Calculated properties

Task: estimate the MS0 result for SrSnSSe in P4/mmm.
Answer: volume of the conventional unit cell 111.5 Å³ and number of atoms in the cell 4

Task: estimate the MACE-MPA-0+D3(BJ) (machine-learned potential) result for hafnium tin sulfide (HfSn3S8) in P-3m1.
Answer: unit cell volume (Z = 1) 267.9 Å³ and volume per atom 22.32 Å³

Q: What does PET-OMAD-S (machine-learned potential) give for SnPbSi6C4Ge4 in Amm2?
A: The volume of the conventional unit cell (32 atoms) is 538.7 Å³.

Task: estimate the SevenNet-0 (machine-learned potential) result for Sn6SSe3Te2 in Pmm2.
Answer: cell volume V 353.4 Å³, number of formula units Z 1 and volume per atom 29.45 Å³

Q: What does RPBE give for PtCoAl4 intermetallic in I422?
A: The unit cell volume is 186.1 Å³ and the number of atoms in the cell is 12.

Q: What does r²SCAN give for plutonium nickel silicide (Pu2Ni3Si) in P6_3/mmc?
A: The unit cell volume (Z = 2) is 181.7 Å³.

Q: What does PET-OMat-S (machine-learned potential) give for NaBiSe2 in R-3m?
A: The volume of the unit cell (hexagonal axes, 12 atoms) is 331.1 Å³.

Task: estimate the MACE-MPA-0 (machine-learned potential) result for 3C-SiC in F-43m.
Answer: unit cell volume 84.40 Å³ and number of atoms in the cell 8

Q: What does r2SCANh give for Cu2MgSiS4 in Pmn21?
A: The cell volume V is 298.6 Å³ and the number of formula units Z is 2.

Task: estimate the GGA-PBE result for AlSiB6 in Cmmm.
Answer: cell volume V 343.7 Å³ and number of formula units Z 4

Task: estimate the r2SCAN+U result for rubidium iron fluoride (RbFe2F7) in P4/mbm.
Answer: cell volume V 295.8 Å³ and number of formula units Z 2

Q: What does Stillinger-Weber (force field) give for Zn2STe in R3m?
A: The volume of the conventional unit cell (hexagonal axes) is 291.4 Å³, the number of formula units Z is 3 and the volume per atom is 24.28 Å³.